Simulation summary

crystal & space group & system & theory & remark & result \\
\hline
SnGaRb & #194 & - & r²SCAN & - & energy above the convex hull 10 meV per atom; cohesive energy 2.56 eV atom⁻¹; calculated density 4.29 g/cc; SOC-corrected formation energy -0.274 eV atom⁻¹ \\
MnMoSb & #216 & - & r²SCAN & - & bulk elastic modulus 154 GPa \\
β-Ga2O3 & C2/m & In on Ga's site next to N on O's site & HSE & In_Ga–N_O(+4) can rearrange into a lower defect; In_Ga–N_O(+4) has rearranged away from the named sites; In_Ga–N_O(+4) may not be converged; the host may rearrange around In_Ga–N_O(+4) & metastable ε(4+/3+) − E_v 0.63 eV; metastable E_c − ε(4+/3+) 3.55 eV \\
Mn2CrV3P6O24 & #1 & - & r2SCAN+U & - & constant-volume specific heat (Cv, 298 K) 0.663 J g⁻¹ K⁻¹ \\